hexagonal PtYGe (P6_3mc, #186) by GGA-PBEsol -> cell volume (Z = 2) 115.6 Å³, volume per atom 19.26 Å³
trigonal Hf3C2Sb2 (P-3m1, #164) by GGA-PBEsol -> cell volume (7 atoms) 131.1 Å³
monoclinic Cu2AgLi3P2S8 (C2, #5) by HSE06 hybrid DFT -> cell volume 615.4 Å³, number of formula units Z 2
cubic aluminum nitride (AlN) (F-43m, #216) by rev-vdW-DF2 -> cell volume 85.02 Å³, number of formula units Z 4
NbZn3 (I4/mmm) by r2SCAN meta-GGA -> unit cell volume 121.4 Å³, number of formula units Z 2, volume per atom 15.18 Å³
monoclinic Zn4InO8N (P2_1, #4) by r²SCAN+rVV10 -> unit cell volume 336.3 Å³, number of formula units Z 2
tetragonal AuCuCs2Cl6 (I4/mmm, #139) by HSE06 hybrid DFT -> conventional cell volume 616.7 Å³, number of formula units Z 2
monoclinic MgSn2Pb3S6 (C2/m, #12) by PBEsol0 -> volume of the unit cell (24 atoms) 572.7 Å³
VTaO5 (C2/c) by PET-OMAD-S (machine-learned potential) -> volume of the conventional unit cell 413.5 Å³, number of atoms in the cell 28
monoclinic Ti2BiO4 (Cc, #9) by r2SCAN meta-GGA -> unit cell volume (56 atoms) 870.2 Å³
rhombohedral AlSb3O3F6 (R-3, #148) by r2SCAN meta-GGA -> unit cell volume (hexagonal axes) 1158 Å³, number of atoms in the cell 78
orthorhombic Al3GaP3Sb (Amm2, #38) by SOGGA -> unit-cell volume 354.6 Å³, number of formula units Z 2
ε-dititanium nitride by GGA-PBEsol -> cell volume (Z = 2) 72.18 Å³, volume per atom 12.03 Å³
tetragonal GeSi5 (I-4m2, #119) by PET-OMat-S (machine-learned potential) -> volume of the unit cell (12 atoms) 250.6 Å³
tetragonal MgSrSb (I4/mmm, #139) by SOGGA -> volume of the unit cell (12 atoms) 343.2 Å³, volume per atom 28.60 Å³
monoclinic MgSc8C5 (C2/m, #12) by r2SCAN meta-GGA -> unit-cell volume 471.2 Å³, number of atoms in the cell 28